Calculated properties

DFT (r2SCAN) gives Mn1 Se2 Zn1 (space group P3m1) a distance to the next valence band of its spin of 0.06 eV.
DFT (r2SCAN) gives ordered Sn₀.₇₅Ge₀.₂₅O₂ (space group Immm) (T = 600 K) a lattice thermal conductivity of 12 W/(m K), an isotopically pure lattice thermal conductivity of 12 W/(m K), a lattice thermal conductivity in 100 nm grains of 8.5 W/(m K), a lattice thermal diffusivity of 3.6 mm²/s, an isochoric heat capacity of 3.32 MJ/(m³ K) and a heat capacity weighted anharmonic linewidth percent of frequency of 2.5.
Experiment gives ZnS (P63mc) a band gap of 3.84 eV (6H). hybrid DFT (HSE06) gives 6H-ZnS (space group P6₃mc) a calculated band gap of 3.41 eV.
DFT (r2SCAN) predicts that a substitutional W impurity at the Ti site (site 1 of 5) in N4 Ta3 Ti5 (space group P4mm) (1 in every 20 substituted) has a lattice constant a of 3.071 Å, a lattice constant c of 15.95 Å, a mean distance from the doped site to its nearest neighbour of 2.243 Å and a change in volume per atom of -0.396 %.